First-principles data

- MgCd2As2 in P-3m1, (0001) surface: r²SCAN+rVV10 surface energy γ 0.7 J/m²
- La-Tb compound La₃Tb in I4/mmm, (100) slab: r2SCAN surface energy γ 0.8 J/m²
- Sn₈AlBePd₃₉Sc₇(010) surface in Imm2: r2SCAN surface energy γ 1.4 J/m²
- calcium yttrium oxide CaY₂O₂ in I4/mmm, (105) slab: PBEsol surface energy γ 0.7 J/m²
- zirconium tantalum carbide ZrTa₂C in Cmmm, (100) slab, outermost layer ZrTa₂C, subsurface ZrTa₂C: r2SCAN surface energy γ 2.3 J/m²
- AgGaTe2 in I-42d, (211) surface: r2SCAN surface energy γ 0.4 J/m²
- Ga(010) surface in Cmcm, 4.0 Å thick layer: r2SCAN surface energy γ 0.8 J/m² [experimental value: Ga (Cmce): mean surface energy 0.77 J/m² (293 K)]
- ScTi3B6C in R3m, (01-18) surface: r2SCAN surface energy γ 3.1 J/m²
- PdAg3 in P63/mmc, (10-11) surface, 10.1 Å film: HISS (remark: doubtful: it includes the strain energy of another functional's geometry) surface energy γ 1.0 J/m²
- BiFeIrO6 in P-31c, (10-10) surface, ending in BiO2 (out of BiIrO4) over IrO2 (out of BiIrO4) and 2 O: r2SCAN surface energy γ 0.8 J/m²
- rubidium indium oxide RbInO₂ in I4̄2d, (102) slab: r²SCAN+rVV10 surface energy γ 1.1 J/m²
- AgVOF4 in P21/c, (100) surface, ending in F (out of VF) over 2 F, V (out of VF) and AgO: r2SCAN surface energy γ 0.3 J/m²
- ordered Sr₀.₈Ca₀.₂O(310) surface in I4/m, outermost layer Sr₄CaO₅, subsurface Sr₄CaO₅: r2SCAN surface energy γ 0.6 J/m²
- Ti-Fe-Al compound Ti₂FeAl₃ in P6₃/mmc, (101̄0) slab, 8.7 Å thick layer: r2SCAN (remark: doubtful: it includes the strain energy of another functional's geometry) surface energy γ 1.7 J/m²
- ordered Hf₀.₅Ti₀.₅O₂(110) surface in I4₁/amd: r2SCAN surface energy γ 0.9 J/m²
- Mo₃VNa₂K₂O₁₂(001) surface in P4mm: r2SCAN surface energy γ 0.6 J/m²